Simulation summary

1. Ag2In2TeS3 in C2: r²SCAN+rVV10 conventional cell volume 420.5 Å³, number of formula units Z 2